We ran GFN1-xTB (tight binding) on InGa4AlP6 (R3) and found that its conventional cell volume (hexagonal axes, 36 atoms) is 817.2 Å³ and its volume per atom is 22.70 Å³.
When Fe₃Ge (Pm-3m, cubic) is calculated with AM05, the conventional cell volume is 45.94 Å³ and the number of atoms in the cell is 4.
We ran r²SCAN+rVV10 on Cs2Na2Al3Cl13 (P1) and found that its conventional cell volume (20 atoms) is 561.4 Å³ and its volume per atom is 28.07 Å³.
When TaCo₂ (C2/m, monoclinic) is calculated with EAM (force field), the conventional cell volume is 154.0 Å³, the number of atoms in the cell is 12 and the volume per atom is 12.84 Å³.
When Hg₄S₃ (C2, monoclinic) is calculated with HSE06+D3, the conventional cell volume is 329.8 Å³, the number of formula units Z is 2 and the volume per atom is 23.56 Å³.
We ran r²SCAN+rVV10 on cubic perovskite CsHgF3 (Pm-3m) and found that its conventional cell volume (5 atoms) is 94.55 Å³.
When Ga₂HfF₆ (P4₂/mnm, tetragonal) is calculated with r²SCAN+rVV10, the conventional cell volume is 327.2 Å³ and the number of formula units Z is 2.
When Ca₆MgAg₂ (Immm, orthorhombic) is calculated with DFT-r2SCAN, the conventional cell volume (Z = 4) is 1185 Å³ and the volume per atom is 32.93 Å³.
We ran DFT (LDA) on TiC (P-6m2) and found that its conventional cell volume is 20.65 Å³ and its number of formula units Z is 1.
We ran DFT-PBEsol on GaSb (Fm-3m) and found that its conventional cell volume is 184.7 Å³ and its number of formula units Z is 4.
When In₅GaN₆ (P3m1, trigonal) is calculated with GFN1-xTB (tight binding), the conventional cell volume is 198.6 Å³ and the number of atoms in the cell is 12.
We ran SevenNet-0 (machine-learned potential) on Ca₂MoFeSi₂ (P-4m2, tetragonal) and found that its conventional cell volume is 123.6 Å³ and its number of atoms in the cell is 6.
When LaRhGe₃ (I4mm, tetragonal) is calculated with MACE-MPA-0 (machine-learned potential), the conventional cell volume (10 atoms) is 202.6 Å³.
When Ti₃BC₃ (P4/mmm, tetragonal) is calculated with HISS, the conventional cell volume is 67.63 Å³ and the number of formula units Z is 1.
When Na₃SbTe₃ (P31m, trigonal) is calculated with r²SCAN+rVV10, the conventional cell volume is 231.7 Å³ and the number of atoms in the cell is 7.
When K₂Ba₂Te₃ (I2₁3, cubic) is calculated with r²SCAN+rVV10, the conventional cell volume (Z = 4) is 1110 Å³.
When Sc₃SnN₂ (P6₃/mmc, hexagonal) is calculated with DFT-r2SCAN, the conventional cell volume (Z = 2) is 180.0 Å³ and the volume per atom is 15.00 Å³.
We ran DFT-r2SCAN on Ta2WAu (P4/mmm) and found that its conventional cell volume is 68.96 Å³ and its number of formula units Z is 1.
We ran vdW-DF-C09 on Al₅NAs₄ (Imm2, orthorhombic) and found that its conventional cell volume is 403.7 Å³ and its number of atoms in the cell is 20.
We ran DFT-PBEsol on C15 ScAl₂ and found that its conventional cell volume (24 atoms) is 427.1 Å³ and its volume per atom is 17.79 Å³.
We ran DFT-r2SCAN on LaRu2Ga3 (P6/mmm) and found that its conventional cell volume is 107.3 Å³ and its number of formula units Z is 1.
We ran rev-vdW-DF2 on BaAl₂Sn₂ (I4/mmm, tetragonal) and found that its conventional cell volume is 289.4 Å³, its number of atoms in the cell is 10 and its volume per atom is 28.94 Å³.
When Rb₄AuBr₂Cl (P2/m, monoclinic) is calculated with DFT (LDA), the conventional cell volume is 286.3 Å³, the number of formula units Z is 1 and the volume per atom is 35.79 Å³.
When TiAlC₂ (P4/mmm, tetragonal) is calculated with r²SCAN-L, the conventional cell volume is 39.80 Å³, the number of atoms in the cell is 4 and the volume per atom is 9.949 Å³.